First-principles data

With r2SCAN+rVV10, we obtain for AsCl2Cs5S4 in #38 an absolute value of eQV_zz/h at the chlorine nucleus of 2.73 MHz and a highest NQR transition frequency for Cl of 1.38 MHz.
Calculations on Au2Ca2Sb in #71 with r2SCAN+rVV10 yield an absolute value of eQV_zz/h at the antimony nucleus of 249 MHz and a highest NQR transition frequency for Sb of 68.9 MHz.
Calculations on In2PdY5 in #55 with r²SCAN yield an absolute value of eQV_zz/h at the indium nucleus of 201 MHz and a highest NQR transition frequency for In of 33.5 MHz.
Calculations on AsBiCu2Rb4 in #38 with r2SCAN+rVV10 yield an absolute value of eQV_zz/h at the bismuth nucleus of 70.2 MHz, a highest NQR transition frequency for Bi of 11.2 MHz, a main component Vzz of the EFG tensor at As of 3.23 ×10²¹ V/m², an EFG asymmetry (As) of 0.85, an absolute value of eQV_zz/h at the arsenic nucleus of 24.3 MHz and a highest NQR transition frequency for As of 13.5 MHz.